cobalt palladium oxide (CoPd3O6) [Cmmm]; r²SCAN+U; ⟨μ_spin(Co)⟩ including induced moments 3 μB
BaMgGa4 [P6/mmm]; PET-OMAD-S (machine-learned potential); Hill shear modulus 24.30 GPa; polycrystalline Young's modulus (Hill) 61.39 GPa; elastic constant C11 76.75 GPa; elastic constant C12 35.64 GPa; elastic constant C13 21.93 GPa; elastic constant C33 77.39 GPa
WTe2(001) [Pmn21] on InGaSb2(100) [P-4m2] [zincblende (110)]; r²SCAN+rVV10; shortest distance across the interface 3.41 angstrom; interfacial dipole 0.22 eV
2H-WSe2, interstitial Cl atom; r²SCAN+rVV10 with HSE06 band edges; (1+/1-) defect level above the top of the valence band 0.20 eV; (1+/1-) defect level below the bottom of the conduction band 1.30 eV
titanium tantalum carbide (Ti4TaC5) [I4/m]; r²SCAN; average vibrational frequency of the titanium atoms 296 cm-1; average vibrational frequency of the tantalum atoms 164 cm-1; average vibrational frequency of the carbon atoms 598 cm-1
Ca3SbP [Pmmn]; r²SCAN and r²SCAN+rVV10; ε(0) 33.2
La3AuGa2 intermetallic [P4/mmm], -1.5% biaxial strain in the (001) plane; LDA; DOS near EF (about ±0.2 eV) 0.877 states/eV per atom; strain energy per atom 2.393 meV atom⁻¹; mean in-plane stress (negative in compression) -0.669 GPa
Sc8PtAl2 intermetallic [Immm]; r²SCAN; electric field gradient (EFG) Vzz at aluminum nuclei -1.28 ×10²¹ V/m²; aluminum electric field gradient (EFG) asymmetry parameter 0.52; Al quadrupolar coupling constant CQ (absolute value) 4.55 MHz; highest ν_NQR(Al) 1.30 MHz
platinum gallium chromium oxide (Pt2GaCrO8) [Cmmm], at 300 K; r²SCAN (remark: metallic, and in good metals electrons carry most of the heat; the lattice part leaves out scattering by electrons, so may be too high); κL along a in a single 100 nm grain 13 W/m-K; b-axis κph within one 100 nm crystallite 11 W/m-K; κL along c in a single 100 nm grain 27 W/m-K
Nb2Fe3Co intermetallic [P63/mmc]; r²SCAN; modulus of rigidity 80.2 GPa; Young's modulus of elasticity 206 GPa; transverse contraction ratio 0.28; D_calc 8.40 g cm⁻³; modulus of hydrostatic compression 159 GPa; A^U 0.11
CdHfGeO5 [C2/c]; HSE; calculated Eg 4.20 eV
ScTiCoPd5 [P4/mmm]; r²SCAN; formation energy per atom -0.66 eV/atom
calcium nitride (CaN2) [I4/mmm]; r²SCAN; √⟨u²⟩ per Cartesian component for Ca at 0 K 0.051 angstrom; √⟨u²⟩ per Cartesian component for N at 0 K 0.066 angstrom
Sr2SnGeSe4 [P2/m]; HSE; ion-clamped dielectric constant 8.42; real part of the refractive index 2.90; optical birefringence 0.301; reflectance in the transparent region below the gap 0.238; high-frequency polarizability α∞ 37.8 Å³ per formula unit
HgCd3S2Te2 [P3m1]; r²SCAN; formation energy per atom -0.53 eV/atom
La4CoZn intermetallic [F-43m]; r²SCAN; CIELAB lightness L* 85; color coordinate a* -1; CIE 1976 b* coordinate 3; chroma C* 3
zinc gallium nitride (Zn3Ga2N4) [P63/mmc]; r²SCAN; bulk modulus B0 168 GPa
InAlN2 [Pna21]; r²SCAN; formation energy relative to the convex hull 14 meV atom⁻¹; cohesive energy (E_coh) 4.74 eV/atom; D_calc 5.54 g cm⁻³
uranium nickel silicide (UNi2Si2) [I4/mmm]; r²SCAN; ρ × λ (worst axis) 32.7 ×10⁻¹⁶ Ω m²
ordered Ba0.75Sr0.25Po [Pm-3m]; PET-MAD-S 1.6 (machine-learned potential); Hill shear modulus 16.70 GPa; polycrystalline Young's modulus (Hill) 42.37 GPa; elastic constant C11 70.17 GPa; elastic constant C12 10.75 GPa; elastic constant C44 11.12 GPa; Poisson's ratio (Hill) 0.269
ScAuAg intermetallic [P4/nmm]; GGA-PBEsol; DOS near EF (about ±0.2 eV) 0.334 states/eV per atom; Hill shear modulus 48.93 GPa; polycrystalline Young's modulus (Hill) 128.9 GPa; elastic constant C11 146.4 GPa; elastic constant C12 111.8 GPa; elastic constant C13 82.68 GPa
GeAsTe2 [Pmmm]; r²SCAN+rVV10; calculated SOC-corrected band gap 0.00 eV
Ti(0001) [P63/mmc] on Mg2GeO4(111) [Fd-3m]; r²SCAN+rVV10 (remark: this method failed a lab check: work of separation); work of separation (WoS) 5.02 J/m²
ordered Hf0.5Zr0.5O2 [Pc], substitutional Al impurity at the Hf site adjacent to a substitutional W impurity at the Hf site, an ordered alloy; r²SCAN; (2+/1+) defect level above the top of the valence band 0.14 eV; (1+/0) defect level above the top of the valence band 2.74 eV; acceptor ionization energy (0/1-) 3.17 eV; (1-/2-) defect level above the top of the valence band 3.98 eV